{"formula": "NdNiSi2", "sg": "Cmcm", "xc": "r2SCAN meta-GGA", "formation energy [eV/atom]": -0.85}
{"formula": "orthorhombic CdHg2Te2Se", "sg": "Cmc21", "xc": "r2SCAN meta-GGA", "highest zone-centre vibration of the computed cell [cm⁻¹]": 178.9}
{"formula": "rhombohedral Pd6BiSe", "sg": "R-3m", "xc": "r2SCAN meta-GGA", "elastic constant (C11) [GPa]": 172, "elastic constant (C12) [GPa]": 137, "elastic constant (C13) [GPa]": 100, "elastic constant (C33) [GPa]": 228, "elastic constant (C44) [GPa]": 17.3, "elastic constant (C14) [GPa]": -13.1}
{"formula": "tetragonal ThFe2Si2", "sg": "I4/mmm", "xc": "PET-OMat-S (machine-learned potential)", "lowest optical phonon at the zone centre (negative if imaginary) [cm⁻¹]": 128.1}
{"formula": "orthorhombic USCl3", "sg": "Imma", "xc": "r2SCAN+rVV10", "nearest neighbours (U–Cl) [Å]": 2.49, "nearest neighbours (U–S) [Å]": 2.55}
{"formula": "cubic CuAl", "sg": "Pm-3m", "xc": "r2SCAN+rVV10, from the Fermi surface", "mean plasma frequency [eV]": 7.28}
{"formula": "monoclinic HgWO3F2", "sg": "P21/m", "xc": "r2SCAN meta-GGA", "electron density of states mass [m_e]": 2.2, "effective density of conduction states at 300 K [per cm³]": 8.4e+19, "distance to the next conduction band [eV]": 0.03, "hole mass [m_e]": 4.1, "hole density of states mass [m_e]": 5.0, "effective density of valence states at 300 K [per cm³]": 2.8e+20}
{"formula": "monoclinic La6Ir3Au2", "sg": "C2/m", "xc": "r2SCAN meta-GGA", "mean Bader charge (La) [e]": 1.38, "mean Bader charge (Ir) [e]": -1.89, "mean Bader charge (Au) [e]": -1.32}